{"formula": "GeAs₂Te₄", "sg": "R3m", "xc": "r²SCAN+rVV10", "magnetic moment per formula unit [μB]": 0.00}
{"formula": "intermetallic La₂Pt₅Bi", "sg": "P3̄m1", "xc": "r2SCAN", "magnetic moment per formula unit [μB]": 0.00}
{"formula": "intermetallic MoMnCoGa", "sg": "F4̄3m", "xc": "r2SCAN", "remark": "doubtful; another spin order may be lower", "magnetic moment per formula unit [μB]": 3.39}
{"formula": "potassium dysprosium fluoride K₃DyF₆", "sg": "P2₁/c", "xc": "r2SCAN", "remark": "4f moments left out", "magnetic moment per formula unit [μB]": 0.00}
{"formula": "manganese bromide MnBr₂", "sg": "P3̄m1", "xc": "PBE+U", "magnetic moment per formula unit [μB]": 5.00}
{"formula": "intermetallic Nb₃Cu₂", "sg": "I4/mmm", "xc": "r²SCAN+rVV10", "magnetic moment per formula unit [μB]": 0.00}
{"formula": "intermetallic Fe₂Co₃Ni₃", "sg": "P4̄m2", "xc": "LDA", "remark": "another spin order may be lower", "magnetic moment per formula unit [μB]": 11.66}
{"formula": "palladium silver antimonide Pd₅Ag₆Sb", "sg": "P4/mmm", "xc": "r2SCAN", "magnetic moment per formula unit [μB]": 0.00}
{"formula": "intermetallic TiAgAl₂", "sg": "Fm3̄m", "xc": "RPBE", "remark": "another spin order may be lower", "magnetic moment per formula unit [μB]": 0.95}
{"formula": "calcium iron gold silicide CaFeAuSi₂", "sg": "I4̄m2", "xc": "OFR2", "remark": "not the ground state", "magnetic moment per formula unit [μB]": 1.90}
{"formula": "YbClF", "sg": "P4/nmm", "xc": "r2SCAN", "magnetic moment per formula unit [μB]": 0.00}
{"formula": "zirconium iron selenide Zr₆FeSe₂", "sg": "P6̄2m", "xc": "r2SCAN", "magnetic moment per formula unit [μB]": 1.07}